{"formula": "Na₅AgGe₂S₇", "sg": "C2/c, no. 15", "xc": "r2SCAN", "centroid of the occupied S 3p PDOS (E_VBM = 0) [eV]": -2.21}